Computed values

Crystal & Symmetry & Theory & Result \\
\hline
Nb$_3$Al$_2$ & P4/mbm, no. 127 & r2SCAN & shear modulus 104 GPa; Young's modulus 258 GPa; Poisson ratio 0.24; density 6.46 g/cm³; hydrostatic bulk modulus 165 GPa; universal anisotropy index 0.15 \\
Cs4RbAu2H & C2/m & r2SCAN & theoretical band gap 0.00 eV \\